{"compound": "Ba2Ca2As2O", "space_group": "I4/mmm", "system": "at 300 K", "method": "r²SCAN+rVV10", "frequency below which heat is carried in 100 nm grains (50%) [cm-1]": 69, "frequency below which heat is carried in 100 nm grains (90%) [cm-1]": 279}
{"compound": "Ba3InB9O18", "space_group": "P63/m", "method": "r2SCAN", "remark": "has imaginary modes", "most imaginary phonon frequency [cm-1]": -34, "highest phonon frequency [cm-1]": 1549}
{"compound": "thortveitite (Sc2Si2O7)", "space_group": "C2/m", "method": "HSE06+BSE", "binding energy of the lowest direct exciton [eV]": 1.132, "refractive index at 589 nm with excitons": 1.910, "experimental value": "refractive index 1.803 (at 589 nm, greatest principal value)"}
{"compound": "beta-cristobalite SiO2", "space_group": "I-42d, tetragonal", "system": "+3% isotropic strain within the (100) plane", "method": "HSE06", "theoretical band gap [eV]": 7.21, "experimental value": "unstrained SiO2 (phase not stated): band gap 9.0 eV (300 K)"}
{"compound": "Sc4C2SbAs", "space_group": "P-6m2, hexagonal", "system": "-1% isotropic strain within the (11-20) plane", "method": "PET-MAD-S 1.6 (machine-learned potential)", "volume [Å³ per atom]": 17.0}
{"compound": "MgHfTaN3", "space_group": "P-6m2, hexagonal", "method": "r2SCAN", "resistivity at 300 K [μΩ cm]": 77.0}
{"compound": "BaZn3Sn4O12", "space_group": "Im-3, cubic", "system": "Al(Zn) center, growth conditions giving the lowest defect formation energy", "method": "r²SCAN with HSE06 band edges", "remark": "further charges may be stable", "formation energy with Fermi level at valence band top (charge +1) [eV]": -1.68, "formation energy with Fermi level at valence band top (charge 0) [eV]": 1.27}
{"compound": "cubic spinel ZnGa2O4", "method": "r2SCAN", "Frohlich coupling (hole)": 3.3, "Frohlich coupling (electron)": 1.1}
{"compound": "FeCrO4F", "space_group": "C2/c, monoclinic", "method": "HSE06", "sizes of the largest moments within atomic spheres (Fe) [μB]": 4.04}
{"compound": "Bi4O3(BO3)2", "space_group": "P2_1/c, monoclinic", "method": "B3LYP", "theoretical band gap [eV]": 4.41, "experimental value": "band gap 3.02 eV"}
{"compound": "Ca5CuO6", "space_group": "C2/m, monoclinic", "method": "r2SCAN", "gap slope with pressure [meV/GPa]": -3.3, "theoretical gap slope with log volume [eV]": 0.38, "theoretical least direct gap slope with log volume [eV]": 0.50, "log moment slope with log volume": 0.05, "hydrostatic bulk modulus [GPa]": 117}
{"compound": "Sr2RhZn5", "space_group": "I4mm, tetragonal", "method": "r2SCAN", "resistivity times mean free path along worst axis [×10⁻¹⁶ Ω m²]": 41.2}
{"compound": "Ba2SrO3", "space_group": "Immm, orthorhombic", "system": "conduction-band electrons", "method": "HSE06+SOC", "Seebeck coefficient at 600 K (doping 1e+18 per cm³) [μV/K]": -586, "Seebeck coefficient at 600 K (doping 1e+19 per cm³) [μV/K]": -390, "Seebeck coefficient at 600 K (doping 1e+20 per cm³) [μV/K]": -208, "Seebeck coefficient at 600 K (doping 1e+21 per cm³) [μV/K]": -67}
{"compound": "Cs3AsO4", "space_group": "P6_3, hexagonal", "method": "PBEsol", "lowest optical phonon at the zone centre (negative if imaginary) [cm⁻¹]": 29.65, "mean electronic relative permittivity": 2.498, "long-wavelength refractive index (mean over directions)": 1.581, "birefringence (extraordinary less ordinary index)": 0.017}
{"compound": "RuSi4P4", "space_group": "P1, triclinic", "method": "r2SCAN", "elastic constant (C11) [GPa]": 223, "elastic constant (C12) [GPa]": 68.8, "elastic constant (C13) [GPa]": 90.1, "elastic constant (C22) [GPa]": 270, "elastic constant (C23) [GPa]": 51.6, "elastic constant (C33) [GPa]": 244}
{"compound": "CrPd6Al", "space_group": "Cmmm", "method": "r2SCAN", "mean Bader basin volume (Cr) [Å³]": 10.6, "mean Bader basin volume (Pd) [Å³]": 16.7, "mean Bader basin volume (Al) [Å³]": 6.6}